According to DFT-r2SCAN, Zr6MnFe2Rh3 (Cmmm) (remark: another spin order may be lower) has a total magnetic moment per formula unit of 1.61 μB.
According to DFT-r2SCAN, Sr2PtInGaAs3 (P3m1) has a net magnetic moment of 0.00 μB per formula unit.
At the r2SCAN+rVV10 level, PuSnBr5 (P2_1/m) shows a total magnetic moment per formula unit of 5.00 μB.
According to r2SCAN+rVV10, Tl4SiS4 (Cc) has a net magnetic moment per formula unit of 0.00 μB.
At the DFT-PBEsol level, spinel MgTi2O4 shows a magnetic moment per formula unit of 0.32 μB.
At the DFT-HSE06 level, MnAgIn2SeS3 (Cm) (remark: another spin order may be lower) shows a total spin moment of 4.56 μB per formula unit.
According to r2SCAN+U+rVV10, TiV2O4 (Fd-3m) has a net moment of 0.00 μB/formula unit.
According to DFT-HSE06, Sr2PbHf6O16 (R-3) has a magnetic moment per formula unit of 0.00 μB.
According to DFT-HSE06, Fe2GeO5 (P-1) has a net magnetic moment per formula unit of 0.00 μB.
According to HSE06+D3, AuBSe2 (I-42d) has a magnetic moment of 0.00 μB/formula unit.
At the DFT-HSE06 level, Co2PdSiO4 (Fmm2) (remark: another spin order may be lower) shows a magnetic moment of 6.0 μB per formula unit.
According to DFT-r2SCAN, Bi3MnFe3ThO12 (R3) has a magnetic moment per formula unit of 0.00 μB.
According to r2SCAN+rVV10, RbMnVO4 (P6_3) has a total spin moment of 0.00 μB/formula unit.
According to rVV10, CoAgAl2 (P4/mmm) (remark: other calculations of this phase find no net moment) has a total magnetic moment of 0.54 μB/formula unit.
At the DFT-HSE06 level, CaLaGa3OS6 (P21) shows a magnetic moment per formula unit of 0.00 μB.
According to r2SCAN+U, LiYMo3O8 (P3m1) has a magnetic moment per formula unit of 0.00 μB.
At the DFT-r2SCAN level, Sc4Ta2C5 (P2/m) (remark: the magnetic order is undecided) shows a net moment per formula unit of 0.4 μB.
At the DFT-r2SCAN level, FePtAs (P-62m) (remark: another spin order may be lower) shows a magnetic moment of 3.13 μB per formula unit.
According to MVS, UAsTe (P4/nmm) has a magnetic moment per formula unit of 2.36 μB.
At the DFT-r2SCAN level, DyMn2SiC (Cmcm) (remark: 4f moments left out) shows a magnetic moment of 0.00 μB/formula unit.
According to DFT-PBEsol, Co3C (Pnma) has a total magnetic moment per formula unit of 2.79 μB.
At the DFT-PBEsol level, BiGaO3 (Cm) shows a net moment per formula unit of 0.00 μB.
At the DFT-r2SCAN level, ScZrNi (Fmmm) shows a net magnetic moment of 0.00 μB/formula unit.
According to r2SCAN+rVV10, SnICl (Pmn21) has a net magnetic moment per formula unit of 0.00 μB.
At the DFT-PBE level, W3Ir (Pm-3n) shows a net magnetic moment per formula unit of 0.00 μB.
According to MGGAC, Na3Ce2C4O12F (P63/mmc) has a magnetic moment per formula unit of 2.00 μB.
At the DFT-HSE06 level, AgCd2GaO4 (I-42m) shows a net moment of 0.00 μB per formula unit.
At the r2SCAN+rVV10 level, Al2CS (Pna2_1) shows a total spin moment per formula unit of 0.00 μB.
According to DFT-PBEsol, Pt3Ni7 (Amm2) (remark: another spin order may be lower) has a magnetic moment of 5.57 μB/formula unit.
According to DFT-r2SCAN, V2Be3Si (P63/mmc) has a total spin moment of 0.00 μB per formula unit.
According to DFT-HSE06, K2BaSnTe4 (I-42m) has a magnetic moment of 0.00 μB/formula unit.
At the DFT-PBE level, K2AgFeH6 (P4/mmm) (remark: another spin order may be lower) shows a magnetic moment of 2.17 μB/formula unit.